Formula	Space group	Case	Functional	E$_{vac}$ − E$_F$ [eV]
CaPdPt$_2$O$_6$(1 3 1) surface	Cmmm	outermost layer O, subsurface PdPt	r2SCAN	4.83